Simulation summary

zircon-type gadolinium vanadate | BEEF-vdW | cell volume (Z = 4) 343.0 Å³
Hf₃ZrO₂Te₂ (P3m1) | MACE-MPA-0 (machine-learned potential) | cell volume 143.0 Å³ | number of formula units Z 1 | volume per atom 17.87 Å³
Bi₂CuInO₆ (P1) | r2SCAN+rVV10 | cell volume 263.0 Å³ | number of formula units Z 2
PbSn3S4 (Cmmm) | HISS+SOC | cell volume 399.9 Å³ | number of formula units Z 2
Bi₃SbSe₃Te₃ (R3m) | GFN1-xTB (tight binding) | cell volume (hexagonal axes) 833.2 Å³ | number of atoms in the cell 30
Ti₄PtPd₃Si₈ (Pm) | GGA-PBE | cell volume 236.8 Å³ | number of formula units Z 1
Ag₅Ge (Amm2) | GGA-PBEsol | cell volume 201.4 Å³ | number of formula units Z 2
NaCd₂ScTe₄ (P-3m1) | r²SCAN | cell volume (Z = 1) 257.6 Å³ | volume per atom 32.20 Å³